Crystal; Symmetry; Functional; Result
AgAsSr; No. 189; r²SCAN; "number of electrons in occupied 4d states per Ag atom 9.9; barycentre of the filled part of the Ag 4d band referenced to the Fermi energy -4.74 eV; number of electrons in occupied 4s states per As atom 1.8; barycentre of the filled part of the As 4s band referenced to the Fermi energy -10.62 eV; number of electrons in occupied 4p states per As atom 4.6; barycentre of the filled part of the As 4p band referenced to the Fermi energy -2.31 eV"
La3NiPt3; No. 44; r²SCAN; "number of electrons in occupied 5d states per La atom 2.1; barycentre of the filled part of the La 5d band referenced to the Fermi energy -2.74 eV; number of electrons in occupied 4f states per La atom 0.2; barycentre of the filled part of the La 4f band referenced to the Fermi energy -2.37 eV; number of electrons in occupied 3d states per Ni atom 8.9; barycentre of the filled part of the Ni 3d band referenced to the Fermi energy -1.65 eV"
Cs2DyLuS4; No. 164; r²SCAN+rVV10; "number of electrons in occupied 3p states per S atom 4.9; normalized first moment of the occupied S 3p projected density of states about the VBM -1.49 eV"
H4IP; No. 129; r²SCAN+rVV10; "number of electrons in occupied 3p states per P atom 3.1; number of electrons in occupied 1s states per H atom 0.7; normalized first moment of the occupied H 1s projected density of states about the VBM -5.82 eV; number of electrons in occupied 5p states per I atom 5.7; normalized first moment of the occupied I 5p projected density of states about the VBM -0.62 eV"
Fe14ZnGe; Cmmm; r²SCAN; "number of electrons in occupied 4p states per Ge atom 3.5; barycentre of the filled part of the Ge 4p band referenced to the Fermi energy -4.54 eV"
N3NbP; No. 38; r²SCAN; "number of electrons in occupied 4d states per Nb atom 3.2; barycentre of the filled part of the Nb 4d band referenced to the Fermi energy -4.21 eV; number of electrons in occupied 3p states per P atom 1.2; barycentre of the filled part of the P 3p band referenced to the Fermi energy -7.72 eV; number of electrons in occupied 2p states per N atom 4.2; barycentre of the filled part of the N 2p band referenced to the Fermi energy -5.11 eV"
LaAuAsF; P4/nmm; r²SCAN; "number of electrons in occupied 5d states per La atom 1.6; barycentre of the filled part of the La 5d band referenced to the Fermi energy -4.24 eV; number of electrons in occupied 4f states per La atom 0.2; barycentre of the filled part of the La 4f band referenced to the Fermi energy -3.00 eV; number of electrons in occupied 5d states per Au atom 9.7; barycentre of the filled part of the Au 5d band referenced to the Fermi energy -4.86 eV"
NaVO2(IO3)2·H2O; No. 4; r²SCAN+rVV10; "number of electrons in occupied 2p states per O atom 4.9; normalized first moment of the occupied O 2p projected density of states about the VBM -2.36 eV"
Ga2ScZn2Zr; No. 164; r²SCAN; "number of electrons in occupied 4s states per Ga atom 1.3; barycentre of the filled part of the Ga 4s band referenced to the Fermi energy -7.07 eV; number of electrons in occupied 4p states per Ga atom 3.0; barycentre of the filled part of the Ga 4p band referenced to the Fermi energy -2.76 eV"
WCoRuIr; Pmmm; r²SCAN; "number of electrons in occupied 5d states per Ir atom 7.9; barycentre of the filled part of the Ir 5d band referenced to the Fermi energy -3.88 eV"
Eu2Ga4NiPd; No. 38; r²SCAN; "number of electrons in occupied 5d states per Eu atom 1.7; barycentre of the filled part of the Eu 5d band referenced to the Fermi energy -2.88 eV; number of electrons in occupied 4f states per Eu atom 6.8; barycentre of the filled part of the Eu 4f band referenced to the Fermi energy -0.34 eV; number of electrons in occupied 3d states per Ni atom 8.9; barycentre of the filled part of the Ni 3d band referenced to the Fermi energy -1.93 eV"
Ba6HORb2Sb5; No. 140; r²SCAN+rVV10; "number of electrons in occupied 5p states per Sb atom 4.5; normalized first moment of the occupied Sb 5p projected density of states about the VBM -1.29 eV; number of electrons in occupied 2p states per O atom 5.3; normalized first moment of the occupied O 2p projected density of states about the VBM -2.91 eV; number of electrons in occupied 1s states per H atom 1.6; normalized first moment of the occupied H 1s projected density of states about the VBM -2.67 eV"
BiSb4Sc5; No. 71; r²SCAN+rVV10; "number of electrons in occupied 3d states per Sc atom 1.8; barycentre of the filled part of the Sc 3d band referenced to the Fermi energy -2.19 eV; number of electrons in occupied 6s states per Bi atom 1.7; barycentre of the filled part of the Bi 6s band referenced to the Fermi energy -11.05 eV; number of electrons in occupied 6p states per Bi atom 4.0; barycentre of the filled part of the Bi 6p band referenced to the Fermi energy -2.42 eV"
Au3Ba4Br; No. 65; r²SCAN; "number of electrons in occupied 5p states per Ba atom 6.0; barycentre of the filled part of the Ba 5p band referenced to the Fermi energy -14.47 eV; number of electrons in occupied 5d states per Au atom 9.9; barycentre of the filled part of the Au 5d band referenced to the Fermi energy -4.72 eV; number of electrons in occupied 4p states per Br atom 5.8; barycentre of the filled part of the Br 4p band referenced to the Fermi energy -5.55 eV"
C14H9Cl3N2; No. 2; r²SCAN+rVV10; "number of electrons in occupied 2p states per C atom 2.7; normalized first moment of the occupied C 2p projected density of states about the VBM -5.00 eV; number of electrons in occupied 1s states per H atom 0.7; normalized first moment of the occupied H 1s projected density of states about the VBM -5.87 eV; number of electrons in occupied 2p states per N atom 3.4; normalized first moment of the occupied N 2p projected density of states about the VBM -4.64 eV"
Ba5Ga2Ge7; No. 12; r²SCAN; "number of electrons in occupied 4s states per Ge atom 1.5; barycentre of the filled part of the Ge 4s band referenced to the Fermi energy -8.22 eV; number of electrons in occupied 4p states per Ge atom 3.2; barycentre of the filled part of the Ge 4p band referenced to the Fermi energy -2.60 eV"
NaAuCl6; C2/m; r²SCAN+rVV10; "number of electrons in occupied 5d states per Au atom 9.0; normalized first moment of the occupied Au 5d projected density of states about the VBM -3.60 eV; number of electrons in occupied 3p states per Cl atom 5.3; normalized first moment of the occupied Cl 3p projected density of states about the VBM -2.05 eV"
Au12CaIn6; No. 148; r²SCAN; "number of electrons in occupied 5d states per Au atom 9.7; barycentre of the filled part of the Au 5d band referenced to the Fermi energy -4.72 eV; number of electrons in occupied 5s states per In atom 1.3; barycentre of the filled part of the In 5s band referenced to the Fermi energy -5.84 eV; number of electrons in occupied 5p states per In atom 2.2; barycentre of the filled part of the In 5p band referenced to the Fermi energy -3.94 eV"
CuMnS3Sr; No. 11; r²SCAN; "number of electrons in occupied 3d states per Cu atom 9.7; barycentre of the filled part of the Cu 3d band referenced to the Fermi energy -2.41 eV; number of electrons in occupied 3d states per Mn atom 5.2; barycentre of the filled part of the Mn 3d band referenced to the Fermi energy -3.48 eV; number of electrons in occupied 3p states per S atom 5.1; barycentre of the filled part of the S 3p band referenced to the Fermi energy -3.36 eV"
ScPt2Zn2Ga2; R-3m; r²SCAN; "number of electrons in occupied 3d states per Sc atom 2.1; barycentre of the filled part of the Sc 3d band referenced to the Fermi energy -2.47 eV; number of electrons in occupied 5d states per Pt atom 9.1; barycentre of the filled part of the Pt 5d band referenced to the Fermi energy -3.85 eV; number of electrons in occupied 3d states per Zn atom 9.9; barycentre of the filled part of the Zn 3d band referenced to the Fermi energy -7.49 eV"
Sr7CaMn3Ti5O24; Cm; r²SCAN+U; "number of electrons in occupied 3d states per Mn atom 4.8; normalized first moment of the occupied Mn 3d projected density of states about the VBM -4.24 eV; number of electrons in occupied 3d states per Ti atom 1.9; normalized first moment of the occupied Ti 3d projected density of states about the VBM -3.42 eV; number of electrons in occupied 2p states per O atom 5.1; normalized first moment of the occupied O 2p projected density of states about the VBM -2.35 eV"
Hf2O5S2Y2; No. 139; r²SCAN; "number of electrons in occupied 3p states per S atom 4.8; normalized first moment of the occupied S 3p projected density of states about the VBM -1.64 eV"
CsSe8V5; No. 12; r²SCAN; "number of electrons in occupied 5p states per Cs atom 6.0; barycentre of the filled part of the Cs 5p band referenced to the Fermi energy -9.02 eV; number of electrons in occupied 3d states per V atom 3.7; barycentre of the filled part of the V 3d band referenced to the Fermi energy -2.05 eV; number of electrons in occupied 4p states per Se atom 4.7; barycentre of the filled part of the Se 4p band referenced to the Fermi energy -3.33 eV"
LuMn4Al8; I4/mmm; r²SCAN; "number of electrons in occupied 3p states per Al atom 2.3; barycentre of the filled part of the Al 3p band referenced to the Fermi energy -3.70 eV"
Ag2AuY2; No. 139; r²SCAN; "number of electrons in occupied 4d states per Y atom 2.2; barycentre of the filled part of the Y 4d band referenced to the Fermi energy -2.40 eV; number of electrons in occupied 4d states per Ag atom 9.8; barycentre of the filled part of the Ag 4d band referenced to the Fermi energy -5.20 eV; number of electrons in occupied 5d states per Au atom 9.6; barycentre of the filled part of the Au 5d band referenced to the Fermi energy -5.01 eV"
C22H30MnN12O8; P-1; r²SCAN+rVV10; "number of electrons in occupied 3d states per Mn atom 5.2; normalized first moment of the occupied Mn 3d projected density of states about the VBM -1.81 eV; number of electrons in occupied 2p states per C atom 2.4; normalized first moment of the occupied C 2p projected density of states about the VBM -6.45 eV; number of electrons in occupied 2p states per O atom 4.8; normalized first moment of the occupied O 2p projected density of states about the VBM -5.35 eV"
RbSnCl2F; P21/m; r²SCAN+rVV10; "number of electrons in occupied 3p states per Cl atom 5.5; normalized first moment of the occupied Cl 3p projected density of states about the VBM -2.33 eV; number of electrons in occupied 2p states per F atom 5.7; normalized first moment of the occupied F 2p projected density of states about the VBM -3.92 eV"
Au3Ga4La2Rh; No. 115; r²SCAN; "number of electrons in occupied 5d states per Au atom 9.5; barycentre of the filled part of the Au 5d band referenced to the Fermi energy -5.36 eV; number of electrons in occupied 4s states per Ga atom 1.2; barycentre of the filled part of the Ga 4s band referenced to the Fermi energy -6.66 eV; number of electrons in occupied 4p states per Ga atom 2.2; barycentre of the filled part of the Ga 4p band referenced to the Fermi energy -3.06 eV"
Pd3Sc2Sn2; No. 160; r²SCAN; "number of electrons in occupied 5p states per Sn atom 3.1; barycentre of the filled part of the Sn 5p band referenced to the Fermi energy -2.88 eV"
C8H9BrO2; No. 62; r²SCAN+rVV10; "number of electrons in occupied 2p states per C atom 2.7; normalized first moment of the occupied C 2p projected density of states about the VBM -5.39 eV; number of electrons in occupied 1s states per H atom 0.6; normalized first moment of the occupied H 1s projected density of states about the VBM -5.74 eV; number of electrons in occupied 2p states per O atom 4.1; normalized first moment of the occupied O 2p projected density of states about the VBM -4.87 eV"
AlNb2Ta8; No. 2; r²SCAN; "number of electrons in occupied 5d states per Ta atom 4.0; barycentre of the filled part of the Ta 5d band referenced to the Fermi energy -1.80 eV; number of electrons in occupied 4d states per Nb atom 4.3; barycentre of the filled part of the Nb 4d band referenced to the Fermi energy -1.73 eV; number of electrons in occupied 3p states per Al atom 2.4; barycentre of the filled part of the Al 3p band referenced to the Fermi energy -3.11 eV"
Ca2Rh2InSn3; Cm; r²SCAN; "number of electrons in occupied 5s states per Sn atom 1.4; barycentre of the filled part of the Sn 5s band referenced to the Fermi energy -7.65 eV; number of electrons in occupied 5p states per Sn atom 2.9; barycentre of the filled part of the Sn 5p band referenced to the Fermi energy -2.99 eV"